crystal & symmetry & system & theory & remark & result \\
\hline
cubic Sc4Fe7Si6 (scandium iron silicide) & Im-3m & - & r²SCAN & - & formation energy -0.5 eV/atom \\
trigonal CdNiRhF6 (cadmium nickel rhodium fluoride) & P-31c & - & r2SCAN+U & - & electron mass (in the ab plane) 4.3 m_e; electron mass (along c) 3.7 m_e \\
monoclinic V2OF8 & P2/c & - & r2SCAN+rVV10 & - & nearest neighbours (V–O) 1.61 Å; nearest neighbours (V–F) 1.69 Å \\
Mg2Ge3O8 & C2/m & interstitial O & r2SCAN with HSE06 band edges & - & zero phonon line (hole capture at charge -1) 4.02 eV; relaxation energy (hole capture at charge -1) 2.60 eV; emission peak if radiative (hole capture at charge -1) 1.41 eV; emission width at 300 K (hole capture at charge -1) 0.97 eV \\
cubic Zr3PS3 & I4132 & - & r²SCAN & - & volume 20 Å³/atom \\
a-In5Ge8Se87 (at.%) & - & - & r2SCAN+rVV10 & a learned potential made the glass; this method failed its lab check; its conductivities tend to be low & Allen-Feldman thermal conductivity (600 K) 0.136 W/(m K) \\
Y2ZnAl & P4/mmm & - & rSCAN & - & formation energy -0.5 eV/atom \\
tetragonal intermetallic Rh8In & I4/mmm & - & r²SCAN & - & width of hyperbolic range 0.00 eV; mean interband ε2 from 800 to 2500 nm 95 \\
monoclinic BaMg3GeN4 & Cm & - & r²SCAN & - & electrons per atom (filled shells, Ba 5p) 5.9; band centre from the valence band top (filled shells, Ba 5p) -11.93 eV; electrons per atom (filled shells, Ge 4s) 1.0; band centre from the valence band top (filled shells, Ge 4s) -10.24 eV; electrons per atom (filled shells, Ge 4p) 1.3; band centre from the valence band top (filled shells, Ge 4p) -3.81 eV \\
tetragonal PtHg4Cl2 (platinum mercury chloride) & I4/mmm & - & r2SCAN+rVV10 & - & formation energy -0.4 eV/atom \\
Sc8As3Te4S & R-3m & - & r²SCAN & - & bulk modulus 79 GPa \\
orthorhombic Ni2GeSe3 & Imm2 & - & r²SCAN & - & field gradient Vzz (Ni) 1.94 ×10²¹ V/m²; field gradient's asymmetry (Ni) 0.18; quadrupole coupling size (Ni) 7.61 MHz; highest NQR line (Ni) 3.83 MHz; field gradient Vzz (Ge) -3.20 ×10²¹ V/m²; field gradient's asymmetry (Ge) 0.65 \\
HfH2 (101) on LaSeF (10-10) & - & - & r2SCAN+rVV10 with HSE06 band edges & this method failed a lab check: a barrier's change between two metals on one substrate & electron barrier 0.322 eV; hole barrier 2.13 eV \\
ThCr2Si2-type BaRh2As2 & - & - & r²SCAN & - & states at the Fermi level per eV per atom of its element (Ba 5d) 0.68; states at the Fermi level per eV per atom of its element (Rh 4d) 0.74; states at the Fermi level per eV per atom of its element (As 4s) 0.037; states at the Fermi level per eV per atom of its element (As 4p) 0.41 \\
monoclinic K2Te5 (potassium telluride) & C2/m & - & LDA & - & formation energy -0.5 eV/atom \\
ε-molybdenum trioxide & - & oxygen interstitial (O_{i}) & r2SCAN+rVV10 with HSE06 band edges & - & zero phonon line (hole capture at charge 0) 1.75 eV; relaxation energy (hole capture at charge 0) 1.07 eV; mean phonon energy (hole capture at charge 0) 69 meV; lower bound on the Huang Rhys factor (hole capture at charge 0) 15.6; classical barrier to nonradiative capture (hole capture at charge 0) 0.11 eV \\
monoclinic Ni8Ga2Si (nickel gallium silicide) & C2/m & - & r²SCAN & - & formation energy -0.3 eV/atom \\
rock-salt YN & Fm-3m & - & r2SCAN + spin-orbit coupling & The undoped crystal's own electrons and holes change the coefficient by 10 μV/K or more up to 10¹⁸ per cm³ at 600 K and up to 10¹⁹ at 900 K, and the second set's often at heavier doping and lower temperature too. Those values, of which some even have their sign reversed, hang on the gap, and on giving electrons and holes the same relaxation time. r2SCAN usually makes a gap too narrow. HSE06 gives these bands a gap of 1.07 eV & undoped conductivity over relaxation time (300 K) 5.6e-05 ×10¹⁸ per Ω m s; undoped conductivity over relaxation time (600 K) 0.040 ×10¹⁸ per Ω m s; undoped conductivity over relaxation time (900 K) 0.47 ×10¹⁸ per Ω m s \\
rhombohedral BiSbPo3 & R3m & - & HSE & - & calculated band gap 0.1 eV \\
rhombohedral MgCdTe2 (magnesium cadmium telluride) & R3m & - & r2SCAN + spin-orbit coupling & - & undoped conductivity over relaxation time (a, 900 K) 0.00018 ×10¹⁸ per Ω m s; undoped conductivity over relaxation time (c, 900 K) 0.00012 ×10¹⁸ per Ω m s \\
orthorhombic Nb2FeSi2 (niobium iron silicide) & Immm & - & r²SCAN & metallic, and in good metals electrons carry most of the heat & bulk over shear modulus 1.78; longitudinal sound speed 7.12 km/s; transverse sound speed 4.04 km/s; mean sound speed 4.49 km/s; Debye temperature 550 K; minimum lattice thermal conductivity 1.4 W/(m K) \\
monoclinic Ge7C & Cm & in the unit cell of Si7C & r²SCAN & without LO-TO splitting & highest zone-center phonon frequency 651 cm-1 \\
orthorhombic MgScTiS4 (magnesium scandium titanium sulfide) & Imma & neutral magnesium vacancy (VMg), calculated in a cell of 28 atoms & r²SCAN & - & mean outward shift of the defect site's first shell of neighbours -0.006 Å; largest shift of a host atom 0.228 Å \\
orthorhombic trinickel boride & Cmcm & - & r²SCAN & - & field gradient Vzz (B) -0.23 ×10²¹ V/m²; field gradient's asymmetry (B) 0.27; quadrupole coupling size (B) 0.227 MHz; highest NQR line (B) 0.115 MHz \\
tetragonal NiPtO4 (nickel platinum oxide) & I41md & - & r2SCAN+U & - & volume 10 Å³/atom \\
Na6HCl5 & C2/m & - & r²SCAN & - & mean Bader basin volume (Na) 9.4 Å³; mean Bader basin volume (H) 23.2 Å³; mean Bader basin volume (Cl) 34.6 Å³ \\
trigonal CaLaPd2As2 (calcium lanthanum palladium arsenide) & P-3m1 & uniaxial [11-20] strain of +3.6% & r2SCAN+D3(BJ) & doubtful & energy relative to the unstrained cell 8.552 meV/atom \\
Ni2InO4 & Fd-3m & - & r2SCAN+U & - & density 6.35 g/cm³ \\
alpha-tin monoxide & - & tin divacancy (VSn–VSn) & HSE & v_Sn–v_Sn(-4) may not be converged & net spin moment (charge -4) 0 μB \\
monoclinic Hf3CoSi3 (hafnium cobalt silicide) & C2/m & substitutional antimony on the silicon site (SbSi) (next to 3 Co, 5 Hf and 1 Si), with 5.56% antimony & HSE & doubtful: the average over energy may be far from the value at the Fermi level itself, and can even change the other way & density of states within about 0.4 eV of the Fermi level 0.367 states/eV per atom \\
tetragonal Sr5InGe2 (strontium indium germanide) & I4/mcm & (112) surface plane, outermost layer a half layer of Sr, subsurface Sr & r²SCAN & - & work function 2.4 eV \\
Mo4TcSiB2 & I4/mcm & - & a learned potential, harmonic, on a structure that the potential relaxed and DFT didn't & - & lowest optical phonon at Γ (negative if imaginary) by a learned potential 75 cm⁻¹; highest phonon at Γ without the LO shift by a learned potential 564 cm⁻¹; lowest phonon among the waves that double the cell (negative if imaginary) by a learned potential 93 cm⁻¹; most imaginary phonon (negative, or 0 if there is none) by a learned potential 0 cm⁻¹; top of the phonon spectrum by a learned potential 564 cm⁻¹; mean phonon frequency by a learned potential 288 cm⁻¹ \\